DFT results

β-Al₁.₂₅In₀.₂₅Ga₀.₅O₃–β-(Al₀.₂₅Ga₀.₇₅)₂O₃ heterointerface on a (2̄01) β-Al₁.₂₅In₀.₂₅Ga₀.₅O₃ substrate
functional: a dielectric-dependent hybrid with spin–orbit coupling
remark: this method failed a lab check: barrier for holes
barrier height for holes going from the first layer to the second layer: -0.058 eV

cubic indium nitride, n-type carriers
functional: r2SCAN with spin–orbit coupling
remark: The undoped crystal's own electrons and holes change the coefficient by 10 μV/K or more up to 10¹⁸ per cm³ at 300 K, up to 10¹⁹ at 600 K and up to 10¹⁹ at 900 K, and the second set's often at heavier doping and lower temperature too. Those values hang on the gap, and on giving electrons and holes the same relaxation time. r2SCAN can close a real gap. HSE06 gives these bands a gap of 0.48 eV
Seebeck coefficient (1e+18 cm⁻³ doping, 600 K): -55 μV K⁻¹
Seebeck coefficient (1e+19 cm⁻³ doping, 600 K): -72 μV K⁻¹

Ag₂RhZr (I4/mmm, tetragonal)
functional: r2SCAN
Zr 4d PDOS at E_F (states/eV/Zr atom): 0.47
Rh 4d PDOS at E_F (states/eV/Rh atom): 0.15
Ag 4d PDOS at E_F (states/eV/Ag atom): 0.026

Y4GaPS2 (P2/m)
functional: r2SCAN
reflectivity at 450 nm: 31 %
reflectivity at 550 nm: 33 %
reflectivity at 633 nm: 35 %
reflectivity at 650 nm: 36 %

Au₈SF₆ (R3̄, rhombohedral)
functional: PET-MAD-S 1.6+D3(BJ) (machine-learned potential)
enthalpy of formation: -0.5 eV/atom

Ni₂Ti₂Sc (P4/mbm, tetragonal)
functional: r2SCAN
Ti quadrupolar coupling constant C_Q (absolute value): 13.2 MHz
highest zero-field quadrupole resonance frequency of the Ti nuclei: 2.82 MHz
nickel electric field gradient (V_zz): 3.78 ×10²¹ V/m²
EFG asymmetry (Ni): 0.61
Ni quadrupolar coupling constant C_Q (absolute value): 14.8 MHz
highest zero-field quadrupole resonance frequency of the Ni nuclei: 7.85 MHz

Nb₂Cs₃Cl₉ (P6₃/mmc, hexagonal)
functional: r2SCAN+rVV10
atomic volume: 29 Å^3/atom

SrMg2Ag4Zn (R-3m)
functional: r2SCAN
unscreened free-carrier plasma energy ħω_p: 5.98 eV
minimum unscreened ħω_p over polarizations: 4.79 eV
energy of the lowest plasmon mode: 8.09 eV
localised surface plasmon Q factor (−ε_1/ε_2) for 633 nm light: 1.1
α_s (opaque sample): 22 %
visible transmittance T_vis at a film thickness of 10 nm: 33 %

ordered Cs₂K₀.₅Li₀.₅FeF₆ (R3̄m, rhombohedral)
functional: r2SCAN+U
5p orbital population per Cs atom (occupied states): 6.0
mean energy of the filled cesium 5p states measured from the valence band edge: -5.16 eV
3p orbital population per K atom (occupied states): 6.0
mean energy of the filled potassium 3p states measured from the valence band edge: -10.04 eV
3d orbital population per Fe atom (occupied states): 5.5
mean energy of the filled iron 3d states measured from the valence band edge: -4.89 eV

K2BiF5 (Pnma)
functional: r2SCAN
Bi quadrupolar coupling constant C_Q (absolute value): 106 MHz
highest zero-field quadrupole resonance frequency of the Bi nuclei: 16.7 MHz

Ca4RuO6 (R-3c)
functional: r2SCAN
magnetization M: 0.0 μB/atom

Zn(BF4)2 (C2/c), (010) surface, ending in 2 F over 2 B (out of B2F4), 4 F (out of B2F4), 2 F and Zn, from the bulk band edges
functional: r2SCAN+rVV10
conduction band minimum below the vacuum level: 3.8 eV

Ca2Zn3Ga (Cm)
functional: r2SCAN
3d orbital population per Zn atom (occupied states): 10
centre of gravity of the occupied Zn 3d states with respect to the Fermi energy: -7.32 eV
4s orbital population per Ga atom (occupied states): 1.6
centre of gravity of the occupied Ga 4s states with respect to the Fermi energy: -6.17 eV
4p orbital population per Ga atom (occupied states): 3.6
centre of gravity of the occupied Ga 4p states with respect to the Fermi energy: -1.98 eV

CaNiSbO₉P₂ (Pnma, orthorhombic)
functional: r2SCAN+U
energy above the ground-state hull: 94 meV per atom
crystallographic density D_x: 4.10 g cm⁻³
SOC-corrected formation energy: -2.298 eV/atom

MnLi₈O₆ (R3̄, rhombohedral)
functional: r2SCAN+U
energy above the ground-state hull: 30 meV per atom
crystallographic density D_x: 2.88 g cm⁻³

ZnSrAsF (P4/nmm, tetragonal)
functional: r2SCAN
linear strain along a (%) per 1% increase in volume: 0.27
percent change in lattice parameter c per 1% change in volume: 0.46